{"formula": "tetragonal CsCd2TlP2", "sg": "P4/nmm", "xc": "r2SCAN+rVV10", "volume of the conventional unit cell (Z = 2) [Å³]": 321.2}
{"formula": "Co2NiSi6", "sg": "Fmmm", "xc": "GFN1-xTB (tight binding)", "volume of the unit cell [Å³]": 503.7, "number of atoms in the cell": 36}
{"formula": "orthorhombic HgBr2", "sg": "Cmc2_1", "xc": "PET-MAD-S 1.6+D3(BJ) (machine-learned potential)", "unit cell volume [Å³]": 383.8, "number of formula units Z": 4}
{"formula": "fcc Fe", "sg": "Fm-3m", "xc": "r²SCAN", "remark": "not the ground state; doubtful", "cell volume V [Å³]": 48.94, "number of atoms in the cell": 4, "volume per atom [Å³]": 12.23}
{"formula": "SnZr3SSe7", "sg": "P3m1", "xc": "r2SCAN+D3(BJ)", "cell volume V [Å³]": 304.4, "number of formula units Z": 1}
{"formula": "monoclinic Sn2GeSi3N8", "sg": "C2", "xc": "GGA-PBE", "volume of the conventional unit cell (28 atoms) [Å³]": 329.5}
{"formula": "BeMg3Te4", "sg": "P-43m", "xc": "GGA-PBEsol", "unit cell volume [Å³]": 242.2, "number of formula units Z": 1}
{"formula": "monoclinic HfSnW2N4O4", "sg": "Cm", "xc": "GGA-PBE", "cell volume [Å³]": 337.2, "number of formula units Z": 2, "volume per atom [Å³]": 14.05}